Simulation summary

With PBEsol on HSE06 bands + SOC, we obtain for InAlPAs (P3m1) (-1.5% uniaxial strain along [1-100]) (remark: doubtful) an electron mobility parallel to the applied stress at 300 K of 273.1 cm² V⁻¹ s⁻¹.